DFT results

* Fm-3m TiN(100) on Pnma GeSe(100): r²SCAN+rVV10 with HSE06 band edges (remark: this method failed a lab check: a barrier's change between two metals on one substrate) barrier height Φ_Bn 0.161 eV, barrier height Φ_Bp 1.17 eV
* oxygen at an interfacial interstitial position in the Er3Si5(0001)/Si(111) contact, 1.3×10¹⁴ atoms/cm²: r²SCAN (remark: another sort of site lies lower; an idealized interface; this method failed its lab check) electron injection barrier at the contact 0.18 eV, p-type Schottky barrier height 0.60 eV
* monolayer HfS2 on NiSi2(111): r²SCAN+rVV10 with HSE06 band edges (remark: this method failed a lab check: a barrier's change between two contacts, against spectra) barrier height Φ_Bn 0.337 eV, barrier height Φ_Bp 1.717 eV
* Fm-3m Au(111) on I4/mmm Ca2ZnN2(001): r²SCAN+rVV10 with HSE06 band edges (remark: this method failed a lab check: a barrier's change between two metals on one substrate) barrier height Φ_Bn 1.27 eV, barrier height Φ_Bp 0.324 eV
* Gd2Ti2O7(110) with an Au(110) overlayer: r²SCAN+rVV10 with HSE06 band edges (remark: this method failed a lab check: a barrier's change between two metals on one substrate; 4f levels left out) barrier height Φ_Bn 1.49 eV, barrier height Φ_Bp 3.00 eV
* BAs(110)–ZrN interface: r²SCAN with HSE06 band edges (remark: this method failed a lab check: a barrier's change between two contacts on one III–V crystal; this method failed a lab check: a barrier's change between two nitrides or other such compounds on Si or Ge) barrier height Φ_Bn 1.37 eV, barrier height Φ_Bp 0.395 eV
* SnF3(100) with a VN(100) overlayer: r²SCAN+rVV10 with HSE06 band edges (remark: this method failed a lab check: a barrier's change between two metals on one substrate) barrier height Φ_Bn 0.49 eV, barrier height Φ_Bp 3.48 eV
* c-BN(001)–Rh3Se8 interface: r²SCAN with HSE06 band edges (remark: this method failed its lab check) barrier height Φ_Bn 3.71 eV, barrier height Φ_Bp 2.07 eV
* R-3m PtCoO2(01-12) on P21/c Ag2SiS3(001): r²SCAN+rVV10 with HSE06 band edges (remark: this method failed a lab check: a barrier's change between two metals on one substrate) barrier height Φ_Bn 1.37 eV, barrier height Φ_Bp 1.13 eV
* AlSb(100) with an YGe3(010) overlayer: r²SCAN+rVV10 with HSE06 band edges (remark: this method failed a lab check: a barrier's change between two metals on one substrate) barrier height Φ_Bn 1.08 eV, barrier height Φ_Bp 0.47 eV
* TaSe2/1L-PdS2 contact: r²SCAN+rVV10 with HSE06 band edges (remark: this method failed a lab check: a barrier's change between two contacts, against spectra) barrier height Φ_Bn 1.43 eV, barrier height Φ_Bp 0.807 eV
* InGaSb2(001) [zincblende (100)] with a TaNi2(001) overlayer: r²SCAN+rVV10 with HSE06 band edges (remark: this method failed a lab check: a barrier's change between two metals on one substrate) barrier height Φ_Bn -0.07 eV, barrier height Φ_Bp 0.19 eV